Computed values

Task: estimate the DFT (r2SCAN) result for rubidium acetylide (Pnma, orthorhombic).
Answer: stiffness coefficient c44 10.0 GPa, stiffness coefficient c55 8.8 GPa and stiffness coefficient c66 7.0 GPa

Task: estimate the DFT (r2SCAN) result for Sr3Ga3Ge2NbO14 (P321, trigonal).
Answer: stiffness coefficient c11 149 GPa, stiffness coefficient c12 67.0 GPa, stiffness coefficient c13 72.5 GPa, stiffness coefficient c33 195 GPa, stiffness coefficient c44 51.3 GPa and stiffness coefficient c14 -5.9 GPa

Q: What does DFT (r2SCAN) give for intermetallic Ca3GaAl3 (C2/m, monoclinic)?
A: The stiffness coefficient c46 is 1.9 GPa.

Task: estimate the r2SCAN+rVV10 result for GaPSe2S2 (P222).
Answer: stiffness coefficient c44 3.1 GPa, stiffness coefficient c55 9.0 GPa and stiffness coefficient c66 0.0 GPa

Task: estimate the r2SCAN+rVV10 result for the indium tin telluride InSn3Te4 (P4/mmm, tetragonal).
Answer: stiffness coefficient c11 83.6 GPa, stiffness coefficient c12 49.3 GPa, stiffness coefficient c13 10.2 GPa, stiffness coefficient c33 113 GPa, stiffness coefficient c44 12.2 GPa and stiffness coefficient c66 55.6 GPa

Task: estimate the DFT (r2SCAN) result for lithium niobite (R3m, rhombohedral).
Answer: stiffness coefficient c11 450 GPa, stiffness coefficient c12 114 GPa, stiffness coefficient c13 30.7 GPa, stiffness coefficient c33 276 GPa, stiffness coefficient c44 29.4 GPa and stiffness coefficient c14 17.3 GPa

Q: What does DFT (r2SCAN) give for intermetallic La2Y3Mg (P-1, triclinic)?
A: The stiffness coefficient c44 is 11.7 GPa, the stiffness coefficient c55 is 20.1 GPa, the stiffness coefficient c66 is 12.6 GPa, the stiffness coefficient c14 is -2.3 GPa, the stiffness coefficient c15 is -2.9 GPa and the stiffness coefficient c16 is -11.6 GPa.

Task: estimate the r2SCAN+rVV10 result for C6H6N2S (P21/c, monoclinic).
Answer: stiffness coefficient c11 27.9 GPa, stiffness coefficient c12 6.0 GPa, stiffness coefficient c13 8.9 GPa, stiffness coefficient c22 20.3 GPa, stiffness coefficient c23 13.0 GPa and stiffness coefficient c33 13.4 GPa

Q: What does r2SCAN+rVV10 give for CuC5NH5Cl3 (P-1, triclinic)?
A: The stiffness coefficient c45 is 9.5 GPa, the stiffness coefficient c46 is -8.9 GPa and the stiffness coefficient c56 is -4.5 GPa.

Task: estimate the DFT (r2SCAN) result for intermetallic MgCr3Pd12 (P4/mmm, tetragonal).
Answer: stiffness coefficient c11 201 GPa, stiffness coefficient c12 142 GPa, stiffness coefficient c13 142 GPa, stiffness coefficient c33 198 GPa, stiffness coefficient c44 83.5 GPa and stiffness coefficient c66 80.5 GPa

Q: What does DFT (r2SCAN) give for Ba2Au4Ge3As (P-4m2, tetragonal)?
A: The stiffness coefficient c11 is 101 GPa, the stiffness coefficient c12 is 56.6 GPa, the stiffness coefficient c13 is 63.7 GPa, the stiffness coefficient c33 is 108 GPa, the stiffness coefficient c44 is 38.1 GPa and the stiffness coefficient c66 is 25.8 GPa.

Q: What does DFT (r2SCAN) give for the yttrium rhodium carbide Y6Rh2C (P21/c, monoclinic)?
A: The stiffness coefficient c46 is 0.1 GPa.

Task: estimate the DFT (r2SCAN) result for intermetallic Ca3Ag3Al8 (Immm, orthorhombic).
Answer: stiffness coefficient c11 137 GPa, stiffness coefficient c12 45.7 GPa, stiffness coefficient c13 31.2 GPa, stiffness coefficient c22 109 GPa, stiffness coefficient c23 46.2 GPa and stiffness coefficient c33 121 GPa

Task: estimate the DFT (r2SCAN) result for the scandium tantalum iridium antimonide ScTaIr2Sb2 (Pmn21, orthorhombic).
Answer: stiffness coefficient c44 80.9 GPa, stiffness coefficient c55 79.0 GPa and stiffness coefficient c66 66.3 GPa

Task: estimate the DFT (r2SCAN) result for Ca4In3Al (P4/mmm).
Answer: stiffness coefficient c11 49.9 GPa, stiffness coefficient c12 32.4 GPa, stiffness coefficient c13 32.2 GPa, stiffness coefficient c33 50.3 GPa, stiffness coefficient c44 42.5 GPa and stiffness coefficient c66 42.7 GPa

Task: estimate the DFT (r2SCAN) result for the calcium copper germanide Ca2CuGe3 (Fmmm, orthorhombic).
Answer: stiffness coefficient c11 174 GPa, stiffness coefficient c12 16.3 GPa, stiffness coefficient c13 49.7 GPa, stiffness coefficient c22 96.4 GPa, stiffness coefficient c23 15.7 GPa and stiffness coefficient c33 176 GPa